Simulation summary

At the DFT (PBEsol) level, a (001) slab of TiVGe (P4/nmm) (film thickness 14.0 Å) shows a vacuum work function of 3.4 eV.

At the r2SCAN+rVV10 level, CeYSe2 (R-3m) shows a cell volume per atom of 25 Å^3/atom.

At the DFT (r2SCAN) level, Cs5Au3H (I4/mcm) shows an E_f of -0.3 eV/atom.

According to r2SCAN+U, Fe2OBr2 (Fddd) has an E_f of -1.0 eV/atom.

According to r2SCAN+rVV10, PdRuBr6 (C2/m) has an electric field gradient V_zz at Ru of 7.43 ×10²¹ V/m², a η_Q(Ru) of 0.30, a Ru quadrupolar coupling constant C_Q (absolute value) of 82.6 MHz and a frequency of the uppermost Ru NQR line of 24.4 MHz.

According to DFT (r2SCAN), ScSn2 (I41/amd) has a Drude plasma energy ħΩ_p of 4.12 eV, a root-mean-square Fermi velocity of 5.50 ×10⁵ m/s, an interconnect figure of merit ρλ of 17.5 ×10⁻¹⁶ Ω m², a ħω_p,min of 2.80 eV, a largest intraband plasma frequency of 4.64 eV and a ρλ product along the best axis of 13.9 ×10⁻¹⁶ Ω m².

At the r2SCAN+rVV10 shifted to the HSE06 gap level, AuS2Br (C2221) shows a n(0) of 3.02, an electronic part of the relative permittivity (ε_el) of 9.13, a n at 589 nm of 4.53, a static electronic birefringence of 1.134, an optical birefringence at 589 nm of 3.072 and a direct optical absorption onset E_onset at 1 μm⁻¹ of 1.55 eV.

According to DFT (r2SCAN), Rb2MnMoN4 (C2) has a closest Mn–N contact distance of 1.74 Å, a closest Mo–N contact distance of 1.82 Å and a closest Rb–N contact distance of 2.95 Å.

At the DFT (r2SCAN) level, Li2BaP2O7 (C2/c) shows a n(Ba 5p) per atom summed over filled states of 5.9, a barycentre of the filled part of the Ba 5p band referenced to the valence band edge E_v of -10.14 eV, a n(P 3p) per atom summed over filled states of 1.1, a barycentre of the filled part of the P 3p band referenced to the valence band edge E_v of -4.84 eV, a n(O 2p) per atom summed over filled states of 5.1 and a barycentre of the filled part of the O 2p band referenced to the valence band edge E_v of -2.51 eV.

According to DFT (r2SCAN), IrZn (P-6m2) has a calculated density of 15.46 g/cm^3, an E_compound − E_competing phases of 20 meV/atom, a cohesive energy (E_coh) of 4.52 eV/atom and a DOS(E_F) of 0.37 per eV per atom.

At the r2SCAN+rVV10 level, Mg3NCl2I (Pm) (remark: doubtful) shows a hole eff. mass (directional harmonic avg.) of 0.743 m₀.

According to r2SCAN with HSE06 band edges, the point defect Cl_O in BaTe2O6 (Cmcm) (4c site (0, 0.73, 0.25), most favorable growth conditions for this defect) has a defect formation energy of the -1 charge state for E_F at the valence band edge of 4.51 eV.

According to PBE0, the Si_Al–V_Al pair in theta-alumina (remark: the host may rearrange around Si_Al–v_Al(0)) has a binding energy ((Si_Al-V_Al)^{0} formed from Si_Al^{+} + V_Al^{-}, positive if bound) of 0.36 eV.

According to hybrid DFT (HSE06), NiCuAl2 (Cmme) has a density of states within about 0.2 eV of the Fermi energy of 0.231 states/eV per atom.

According to hybrid DFT (HSE06), U2PdC2 (I4/mmm) (remark: doubtful) has a cell volume per atom of 16 Å^3/atom.

At the r2SCAN+rVV10 level, Ni(111) on C54-type TiSi2(111) (remark: this method failed its lab check) shows a work of separation of 3.59 J m⁻², an adhesion energy W_ad (capped at twice the metal's surface energy) of 3.59 J m⁻² and a Young–Dupré contact angle of 63 degrees.

According to DFT (r2SCAN), LaAgZn2 (Fm-3m) has a CIELAB lightness L* of 82, a CIE a* of 0.00, a CIELAB yellow-blue coordinate b* of 7 and a CIELAB chroma C* of 7.

According to DFT (PBEsol), InGaAl6P4As4 (Imm2) has an E_f of -0.4 eV/atom.

According to hybrid DFT (HSE06), KMn(SO4)2 (C2/m) has a maximum absolute local magnetic moment on Mn (atomic-sphere integration) of 3.42 Bohr magnetons.

According to r2SCAN+rVV10, Pnma Cr3C2(001) on F-43m ScPdSb(100) has a minimum distance across the interface d_min of 2.15 Å and an interface dipole Δ of 0.75 eV.

According to hybrid DFT (HSE06), the point defect F_Te in ordered Mg0.75Hg0.25Te (P-43m) has an ε(-/+) − E_v of 1.49 eV and an E_c − ε(-/+) of 0.49 eV.

At the r2SCAN shifted to the HSE06 gap level, KCuPaS3 (Cmcm) shows an a-axis refractive index at 589 nm of 2.56, a RI at 589 nm (along b) of 2.21 and a real part of the refractive index for E ∥ c at 589 nm of 2.61.

According to SOGGA11, TiAg5 (P-62m) has an E_f of 0.1 eV/atom.

At the B3LYP level, 1T-hafnium disulfide (P-3m1) shows a calculated energy band gap of 2.4 eV. As measured, it has a band gap of 1.96 eV (n-type).